Computed values

With HSE06, we obtain for HgCd3S3Se (space group R3m) a lowest optical phonon frequency at Γ (imaginary shown as negative) of 25.50 1/cm.
With CAM-B3LYP, we obtain for tetragonal SrGaAlS4 (space group #125) a lowest optical phonon frequency at Γ (imaginary shown as negative) of 58.07 1/cm.